Simulation summary

Compound, Space group, Case, Functional, Remark, Result
Y6Ge2PSe3, C2/m, -, r2SCAN, -, mean net atomic charge of Y from Bader analysis 1.78 e; mean net atomic charge of Ge from Bader analysis -2.10 e; mean net atomic charge of P from Bader analysis -1.99 e; mean net atomic charge of Se from Bader analysis -1.49 e
Mg3VIr4, P4/mmm, -, r2SCAN, -, density of states at the Fermi level 0.27 per eV per atom
PN2H (phospham), P2/c, -, r2SCAN, -, formation enthalpy -0.47 eV/atom
delta-potassium hexafluoroaluminate, -, +1% (001) biaxial strain, r2SCAN, -, mean atomic volume 15.8 A^3/atom
monoclinic strontium metaniobate, -, "strontium vacancy defect, in the growth environment that most promotes this defect", r²SCAN with HSE06 band edges, -, formation energy ΔE_f with the Fermi level at the center of the bandgap 1.95 eV
Ca2Ge2PAs3, C2, -, HSE06, doubtful, m_e* 0.44 m_e
YbZn2(PO4)2, P-1, -, r2SCAN, -, N_5d(E_F) of Yb in states/(eV·Yb atom) 0.015; N_4f(E_F) of Yb in states/(eV·Yb atom) 3.71; N_3d(E_F) of Zn in states/(eV·Zn atom) 0.00; N_3p(E_F) of P in states/(eV·P atom) 0.003; N_2p(E_F) of O in states/(eV·O atom) 0.006
Mg4SeTe3, R3m, "-2.4% biaxial strain in the (0001) plane, other dimensions held", r2SCAN, -, frequency of the lowest Γ-point optical mode (negative values denote imaginary frequencies) 29.18 cm^-1; mean clamped-ion dielectric constant 4.862; direction-averaged n(0) 2.205; optical anisotropy Δn (n_e − n_o) 0.003
Al2CrF9, P-3m1, -, r²SCAN+U, -, total magnetic moment per atom 0.00 μB/atom
Rb6O2BrCl, Cmmm, -, r²SCAN+rVV10, -, mean atomic volume 30.9 A^3/atom
Ag2Cu2TiS4, I-42m, -, HSE06, -, mean atomic volume 20.2 A^3/atom
CrHfNSe2, R-3m, -, r²SCAN+rVV10, the magnetic order is undecided, "largest local moment 2.91 μB; magnetisation μ_0M 0.40 T; lowest energy among non-FM spin configurations, referenced to FM 0.0 meV per magnetic atom"
HfTi2Ga4, Immm, -, HSE06, without LO-TO splitting, highest phonon wavenumber at q = 0 (without LO–TO splitting) 290 cm^-1
Hg2ZnS3, Cmc2_1, sulfur-on-zinc antisite defect, DD-RSH-CAM, -, trap level E_t − E_v (0/1+) 1.07 eV; trap depth E_c − E_t (0/1+) 0.53 eV
epsilon-silver vanadium oxide, C2/m, hole carriers, HSE06+SOC, -, Seebeck coefficient at 900 K and a carrier concentration of 1e+18 cm⁻³ 784 uV/K; Seebeck coefficient at 900 K and a carrier concentration of 1e+19 cm⁻³ 586 uV/K; Seebeck coefficient at 900 K and a carrier concentration of 1e+20 cm⁻³ 388 uV/K; Seebeck coefficient at 900 K and a carrier concentration of 1e+21 cm⁻³ 191 uV/K
YWN3, C2/c, "tungsten-on-nitrogen antisite defect, crystallographic site 8f, atomic coordinates (0.13, 0.24, 0.15)", HSE06, further charges may be stable, trap level E_t − E_v (1+/2+) 1.90 eV; trap depth E_c − E_t (1+/2+) 1.47 eV; trap level E_t − E_v (1-/1+) 2.93 eV; trap depth E_c − E_t (1-/1+) 0.45 eV; trap level E_t − E_v (2-/1-) 3.16 eV; trap depth E_c − E_t (2-/1-) 0.21 eV